crystal  space group  functional  L* value  CIE a*  b*  chroma (C*ab)
V3S4  No. 176  DFT-r2SCAN  62  -1  0.00  1
Mo2WNbB4  No. 38  DFT-r2SCAN  78  1  2  3